When O9Si4Sn (space group C2, no. 5) is calculated with HISS, the volume of the unit cell is 309.1 Å³, the number of atoms in the cell is 28 and the volume per atom is 11.04 Å³. When In2Al3As3Bi2 (space group Imm2) is calculated with SevenNet-0 (machine-learned potential), the cell volume V (20 atoms) is 585.4 Å³. We ran r²SCAN on LaCePt8In2 (space group P-4m2) and found that its volume of the conventional unit cell is 224.8 Å³, its number of atoms in the cell is 12 and its volume per atom is 18.74 Å³. When AlCu2InTe4 (space group I-4, no. 82) is calculated with optB88-vdW, the conventional cell volume is 472.9 Å³, the number of atoms in the cell is 16 and the volume per atom is 29.55 Å³.